Computed values

monoclinic NiPd2 (space group C2/m); r2SCAN meta-GGA; Ni-3d N(EF) per eV per Ni atom 0.77; Pd-4d N(EF) per eV per Pd atom 0.45
tetragonal GaZrTe (space group P4/nmm); r2SCAN meta-GGA; Ga-4s N(EF) per eV per Ga atom 0.021; Ga-4p N(EF) per eV per Ga atom 0.36; Zr-4d N(EF) per eV per Zr atom 0.64; Te-5s N(EF) per eV per Te atom 0.011; Te-5p N(EF) per eV per Te atom 0.19
VPd5Pt2 (space group Pbam); r2SCAN meta-GGA; V-3d N(EF) per eV per V atom 1.43; Pd-4d N(EF) per eV per Pd atom 0.77; Pt-5d N(EF) per eV per Pt atom 0.89
tetragonal Mg2PdAu (space group P4/mmm); r2SCAN meta-GGA; Pd-4d N(EF) per eV per Pd atom 0.17; Au-5d N(EF) per eV per Au atom 0.048
monoclinic Ca8In2Sn (space group C2/m); r2SCAN meta-GGA; Ca-3d N(EF) per eV per Ca atom 0.35; In-5s N(EF) per eV per In atom 0.012; In-5p N(EF) per eV per In atom 0.14; Sn-5s N(EF) per eV per Sn atom 0.013; Sn-5p N(EF) per eV per Sn atom 0.091
tetragonal Mg2Pd9Sn (space group I4mm); r2SCAN meta-GGA; Pd-4d N(EF) per eV per Pd atom 0.85; Sn-5s N(EF) per eV per Sn atom 0.14; Sn-5p N(EF) per eV per Sn atom 0.20
tetragonal La2ScPt4Si3 (space group P-4m2); r2SCAN meta-GGA; La-5d N(EF) per eV per La atom 1.05; La-4f N(EF) per eV per La atom 0.11; Sc-3d N(EF) per eV per Sc atom 1.22; Pt-5d N(EF) per eV per Pt atom 0.36; Si-3p N(EF) per eV per Si atom 0.48
tetragonal La2Zn7In (space group P-4m2); r2SCAN meta-GGA; La-5d N(EF) per eV per La atom 1.48; La-4f N(EF) per eV per La atom 0.10; Zn-3d N(EF) per eV per Zn atom 0.012; In-5s N(EF) per eV per In atom 0.024; In-5p N(EF) per eV per In atom 0.43
rhombohedral Ba2NiAu6Ge (space group R-3m); r2SCAN meta-GGA; Ba-5d N(EF) per eV per Ba atom 0.42; Ni-3d N(EF) per eV per Ni atom 0.70; Au-5d N(EF) per eV per Au atom 0.077; Ge-4s N(EF) per eV per Ge atom 0.072; Ge-4p N(EF) per eV per Ge atom 0.40
trigonal Au2SbTe2 (space group P-3m1); r2SCAN+rVV10; Au-5d N(EF) per eV per Au atom 0.15; Sb-5s N(EF) per eV per Sb atom 0.036; Sb-5p N(EF) per eV per Sb atom 0.45; Te-5s N(EF) per eV per Te atom 0.009; Te-5p N(EF) per eV per Te atom 0.85
monoclinic Hf3AuGa3 (space group C2/m); r2SCAN meta-GGA; Hf-5d N(EF) per eV per Hf atom 1.09; Au-5d N(EF) per eV per Au atom 0.17; Ga-4s N(EF) per eV per Ga atom 0.011; Ga-4p N(EF) per eV per Ga atom 0.18
orthorhombic Au6SnSb2 (space group Fdd2); r2SCAN meta-GGA; Au-5d N(EF) per eV per Au atom 0.099; Sn-5s N(EF) per eV per Sn atom 0.073; Sn-5p N(EF) per eV per Sn atom 0.37; Sb-5s N(EF) per eV per Sb atom 0.037; Sb-5p N(EF) per eV per Sb atom 0.55
cubic Zn4InGa (space group F-43m); r2SCAN meta-GGA; Zn-3d N(EF) per eV per Zn atom 0.010; In-5s N(EF) per eV per In atom 0.15; In-5p N(EF) per eV per In atom 0.30; Ga-4s N(EF) per eV per Ga atom 0.12; Ga-4p N(EF) per eV per Ga atom 0.37
L11 PtAg; r2SCAN meta-GGA; Pt-5d N(EF) per eV per Pt atom 0.54; Ag-4d N(EF) per eV per Ag atom 0.039
VCrGe (space group Pnma); r2SCAN meta-GGA; V-3d N(EF) per eV per V atom 0.62; Cr-3d N(EF) per eV per Cr atom 0.36; Ge-4s N(EF) per eV per Ge atom 0.014; Ge-4p N(EF) per eV per Ge atom 0.098
Fe2NbAl (space group P4/mmm); r2SCAN meta-GGA; Fe-3d N(EF) per eV per Fe atom 0.42; Nb-4d N(EF) per eV per Nb atom 0.36; Al-3p N(EF) per eV per Al atom 0.078
tetragonal La3Y4Ag (space group P4/mmm); r2SCAN meta-GGA; La-5d N(EF) per eV per La atom 0.71; La-4f N(EF) per eV per La atom 0.081; Y-4d N(EF) per eV per Y atom 0.71; Ag-4d N(EF) per eV per Ag atom 0.044
Y3Ni3Si (space group C2/m); r2SCAN meta-GGA; Y-4d N(EF) per eV per Y atom 0.85; Ni-3d N(EF) per eV per Ni atom 0.44; Si-3p N(EF) per eV per Si atom 0.44
monoclinic HgAsP (space group Cm); r2SCAN+rVV10; Hg-5d N(EF) per eV per Hg atom 0.006; As-4s N(EF) per eV per As atom 0.016; As-4p N(EF) per eV per As atom 0.16; P-3p N(EF) per eV per P atom 0.17
orthorhombic Ca2Pt2AsP (space group Pmc2_1); r2SCAN meta-GGA; Ca-3d N(EF) per eV per Ca atom 0.063; Pt-5d N(EF) per eV per Pt atom 0.057; As-4s N(EF) per eV per As atom 0.007; As-4p N(EF) per eV per As atom 0.038; P-3p N(EF) per eV per P atom 0.083
CrFeP2 (space group Pmc21); r2SCAN meta-GGA; Cr-3d N(EF) per eV per Cr atom 0.23; Fe-3d N(EF) per eV per Fe atom 0.23; P-3p N(EF) per eV per P atom 0.037
monoclinic Ag2In (space group C2/c); r2SCAN meta-GGA; Ag-4d N(EF) per eV per Ag atom 0.049; In-5s N(EF) per eV per In atom 0.11; In-5p N(EF) per eV per In atom 0.43
orthorhombic SrLa3Co (space group Cmmm); r2SCAN meta-GGA; Sr-4d N(EF) per eV per Sr atom 0.82; La-5d N(EF) per eV per La atom 1.55; La-4f N(EF) per eV per La atom 0.13; Co-3d N(EF) per eV per Co atom 0.42
orthorhombic Mg5Au6Ga (space group Immm); r2SCAN meta-GGA; Au-5d N(EF) per eV per Au atom 0.051; Ga-4s N(EF) per eV per Ga atom 0.090; Ga-4p N(EF) per eV per Ga atom 0.41